DFT results

Task: estimate the r2SCAN result for CuFrO2 [Cmcm].
Answer: unit cell volume 367.4 Å³ and number of formula units Z 4

Q: What does r2SCAN+U give for F6K2MoTl [P21/c]?
A: The unit cell volume is 365.0 Å³, the number of formula units Z is 2 and the volume per atom is 18.25 Å³.

Q: What does GFN1-xTB (tight binding) give for AgCl2Cu [P-4m2] (remark: doubtful: it relaxed to a cell whose proportions differ from the given one's by over 8%)?
A: The unit cell volume (Z = 1) is 95.28 Å³.

Q: What does r2SCAN give for α-Ta2C [P-3m1]?
A: The unit cell volume is 41.41 Å³ and the number of formula units Z is 1.